First-principles data

SrZn₂Al (Pnma, #62) was studied in r2SCAN, where its formation enthalpy equals -0.26 eV atom⁻¹. Within r2SCAN+U, CuFe₂V₃O₁₂ (P1̄, #2) is found to have a formation enthalpy of -1.88 eV atom⁻¹. RbMg₂Zn₂As₃ (P4̄m2, #115) was studied in PET-OMat-S (machine-learned potential), where its formation enthalpy equals -0.49 eV atom⁻¹. Within BEEF-vdW, Na₂AgScCl₆ (R3̄, #148) is found to have a formation enthalpy of -1.80 eV atom⁻¹. YAl₃N₄ (Cm, #8) was studied in r2SCAN, where its formation enthalpy equals -1.44 eV atom⁻¹. SrZnSn (P6̄m2, #187) was studied in MACE-MPA-0 (machine-learned potential), where its formation enthalpy equals -0.50 eV atom⁻¹. La₂GaAlSi₄ (Amm2, #38) was studied in PBEsol, where its formation enthalpy equals -0.51 eV atom⁻¹. YZrAs (P4/nmm, #129) was studied in r2SCAN, where its formation enthalpy equals -1.14 eV atom⁻¹.